Calculated properties

Task: estimate the r2SCAN result for crystalline Al3Ti on amorphous ZrO2 with 4.5 O/nm² between them (remark: a learned potential made the glass).
Answer: work function of the separated electrode 4.159 eV and work of separation W_sep without relaxation 2.573 J m-2

Task: estimate the r2SCAN result for ordered BeGe₀.₅Si₀.₅N₂ in I4̄, No. 82.
Answer: Be root mean square displacement (1D RMSD) at 298 K 0.066 angstrom, Ge root mean square displacement (1D RMSD) at 298 K 0.048 angstrom, Si root mean square displacement (1D RMSD) at 298 K 0.049 angstrom and N root mean square displacement (1D RMSD) at 298 K 0.055 angstrom

Q: What does r2SCAN shifted to the HSE06 gap give for BaO₈P₂Pu in C2/m, No. 12?
A: The photon energy at which the direct absorption coefficient reaches 1 μm⁻¹ is 3.87 eV, the calculated E_onset − Eg is 0.80 eV, the photon energy at which the direct absorption coefficient reaches 10 μm⁻¹ is 4.95 eV, the α_direct at λ = 589 nm is 0.00 per μm and the maximum theoretical PV efficiency for a 0.5-micrometer-thick absorber (direct absorption only) is 0.9 %.

Q: What does HSE06 give for Cd₂HgTe₆Zn₃ in P3m1, No. 156?
A: The calculated electronic band gap is 1.24 eV.

Task: estimate the r2SCAN+D3(BJ) result for HfTiS6 in Pm.
Answer: average distance between Hf and its 8 nearest neighbours 2.599 angstrom and average distance between Ti and its 8 nearest neighbours 2.538 angstrom

Q: What does HSE06 give for W(Nb) in N₃NbSr₂ in C2/c, No. 15?
A: The transition level ε(+/0) measured from the VBM is 2.76 eV, the transition level ε(+/0) measured down from the CBM is 0.60 eV, the transition level ε(0/-) measured from the VBM is 3.17 eV and the transition level ε(0/-) measured down from the CBM is 0.19 eV.

Task: estimate the r2SCAN+rVV10 with HSE06 band edges result for Pnna SnWO4(010) on P63/mmc MoSe2(0001).
Answer: ΔEv (SnWO₄ relative to MoSe₂) -0.212 eV and ΔEc (SnWO₄ relative to MoSe₂) 0.164 eV

Task: estimate the r2SCAN result for AuCaF₆ in P1̄, No. 2.
Answer: energy above the ground-state hull 67 meV/atom, cohesive energy per atom 3.58 eV per atom, ρ 5.18 g/cm^3 and SOC-corrected formation energy -2.255 eV per atom

Task: estimate the r2SCAN result for BaF₇Ta in P2₁/m, No. 11.
Answer: cell volume per atom 14.6 Å³ per atom

Q: What does r2SCAN give for caesium nitrite in P3₁21, No. 152?
A: The average Bader volume of Cs is 35.8 Å³, the average Bader volume of N is 12.1 Å³ and the average Bader volume of O is 16.2 Å³.

Task: estimate the MS-B86bl result for a sheet of NiCuC4N4.
Answer: maximum local spin moment 0.678 Bohr magnetons

Q: What does HSE06 give for CoGaO₃ in R3̄, No. 148?
A: The calculated electronic band gap is 4.12 eV.

Task: estimate the PBEsol result for GeS₂Se₂Zn₃ in Cmmm, No. 65.
Answer: electronic density of states near the Fermi level (within about 0.2 eV) 0.126 states/eV per atom, polycrystalline shear modulus in the Voigt-Reuss-Hill approximation 43.22 GPa, E_Hill 110.7 GPa, Hill-averaged Poisson ratio 0.280, speed of sound (longitudinal, polycrystalline) 4.978 km/s and aggregate shear-wave velocity VS 2.750 km/s

Q: What does r2SCAN give for IrPdZr₄ in Cmmm, No. 65 (remark: metallic, and in good metals electrons carry most of the heat)?
A: The B/G is 2.54, the longitudinal speed of sound is 4.84 km/s, the transverse sound velocity is 2.46 km/s, the average acoustic velocity is 2.75 km/s, the ΘD is 304 K and the glass limit of κ_lat is 0.75 W/m·K.

Task: estimate the HSE06 result for PtRh in R3̄m, No. 166.
Answer: electronic density of states near the Fermi level (within about 0.2 eV) 1.193 states/eV per atom and average band velocity magnitude at EF 5.404 10⁵ m/s

Q: What does r2SCAN+rVV10 with HSE06 band edges give for a vertical HfSe₃/ZrSSe heterostructure of monolayers (remark: this method failed a lab check: barrier for holes)?
A: The ΔEv (ZrSSe relative to HfSe₃) is -0.598 eV.

Q: What does r2SCAN give for N₃NbP in Amm2, No. 38?
A: The absorptive part of the interband relative permittivity at 3 eV is 2.3 and the absorptive part of the interband relative permittivity at 5 eV is 5.4.

Task: estimate the r2SCAN+rVV10 result for ClLaTe in P4/nmm, No. 129.
Answer: vibrational free energy F_vib at T = 50 K 23 meV/atom, vibrational free energy F_vib at T = 100 K 17 meV/atom, vibrational free energy F_vib at T = 200 K -7 meV/atom, vibrational free energy F_vib at T = 298 K -43 meV/atom, vibrational free energy F_vib at T = 600 K -197 meV/atom and vibrational free energy F_vib at T = 1000 K -461 meV/atom

Q: What does r2SCAN+SOC give for conduction electrons in Ga₂GeSe in I4̄2d, No. 122?
A: The max. power factor/τ (Seebeck magnitude ≥ 100 μV/K, T = 300 K) is 0.89 ×10¹⁰ W/(m K² s).

Task: estimate the r2SCAN result for Sn₃Sr₅ in I4/mcm, No. 140.
Answer: mean net atomic charge of Sr from Bader analysis 1.29 e and mean net atomic charge of Sn from Bader analysis -2.16 e

Task: estimate the r2SCAN result for CoRu₇ in P6̄m2, No. 187.
Answer: ratio of the second-largest to the largest principal plasma energy 0.98, solar absorption efficiency of a flat surface 27 %, visible light transmittance of a film 200 nm thick 0.00 %, plasmonic quality factor −ε1/ε2 at 555 nm 0.24, power reflection coefficient at 555 nm 72 % and difference in reflectivity between polarization directions at a wavelength of 555 nm 3 points

Q: What does r2SCAN give for the (110) lithium hexatitanate surface in C2/m, No. 12 (O-terminated, with O and TiO beneath)?
A: The filled surface-state level above Ev is 0.29 eV and the half the trace of the surface stress tensor (tensile positive) is 2.1 N/m.

Q: What does HSE06 give for AgGaP₂S₆ in Pbca, No. 61?
A: The calculated electronic band gap is 3.33 eV.

Task: estimate the r2SCAN result for Nb4Mn3Ge in Im-3m (no spin).
Answer: ρ 8.56 g/cm^3, cohesive energy per atom 4.79 eV per atom and total density of states (TDOS) at EF 1.248 per eV per atom

Q: What does r2SCAN give for Ca₂O₉SrTe₃ in P2₁, No. 4 (remark: signs depend on the cell's orientation)?
A: The electronic contribution to the Pockels coefficient r32 is -0.50 pm/V, the electronic contribution to the Pockels coefficient r22 is -0.54 pm/V, the electronic contribution to the Pockels coefficient r43 is -0.48 pm/V, the electronic contribution to the Pockels coefficient r63 is 0.10 pm/V, the electronic contribution to the Pockels coefficient r52 is 0.11 pm/V and the electronic contribution to the Pockels coefficient r61 is 0.12 pm/V.

Task: estimate the r2SCAN result for Au₇Ba₂Ga in P4̄m2, No. 115.
Answer: principal EFG component Vzz at the Ba site -2.14 ×10²¹ V/m², (Vxx − Vyy)/Vzz at the Ba site 0.51, absolute value of the nuclear quadrupole coupling constant of barium 12.2 MHz, Ba NQR frequency ν_NQR (highest line) 6.37 MHz, principal EFG component Vzz at the Ga site -2.84 ×10²¹ V/m² and (Vxx − Vyy)/Vzz at the Ga site 0.00

Task: estimate the HSE06+SOC result for free holes in ordered Mg₀.₅Hg₀.₅Se in P3m1, No. 156.
Answer: thermopower at 300 K for a doping level of 1e+18 cm⁻³ 433 uV/K, thermopower at 300 K for a doping level of 1e+19 cm⁻³ 246 uV/K, thermopower at 300 K for a doping level of 1e+20 cm⁻³ 118 uV/K and thermopower at 300 K for a doping level of 1e+21 cm⁻³ 42 uV/K

Q: What does r2SCAN+rVV10 give for O₁₀Si₃SrY₂ in P1̄, No. 2?
A: The E_form is -3.49 eV per atom.

Task: estimate the r2SCAN result for HNpS in P6̄m2, No. 187.
Answer: first-neighbor distance r(Np–H) 2.24 angstrom and first-neighbor distance r(Np–S) 2.95 angstrom

Q: What does r2SCAN and r2SCAN+rVV10 give for AsBaMgPSr in Cmc2₁, No. 36 (remark: signs depend on the cell's orientation)?
A: The Pockels coefficient r33 is 3.28 pm/V, the Pockels coefficient r42 is -2.05 pm/V, the Pockels coefficient r23 is -1.94 pm/V, the Pockels coefficient r13 is -1.42 pm/V and the Pockels coefficient r51 is -0.76 pm/V.

Task: estimate the HSE06 result for CeMgN₃Tc in P2₁/m, No. 11.
Answer: calculated electronic band gap 0.92 eV

Q: What does r2SCAN give for Nb3Rh3Pd2 in Immm?
A: The unscreened plasma frequency is 4.66 eV, the r.m.s. Fermi speed is 4.29 ×10⁵ m/s, the ρλ is 10.6 ×10⁻¹⁶ Ω m², the lowest Drude plasma frequency is 3.11 eV, the maximum plasma frequency is 5.31 eV and the ρλ product along the best axis is 8.45 ×10⁻¹⁶ Ω m².